monoclinic Cl4HIn5O6 [P2_1/m, monoclinic], start: HSE06 by G₀W₀@HSE06 (with r2SCAN's spin-orbit coupling added) => least direct gap by G0W0 from HSE06 with spin-orbit coupling 3.25 eV, excess of the least direct gap over the band gap by G0W0 from HSE06 with spin-orbit coupling 0.26 eV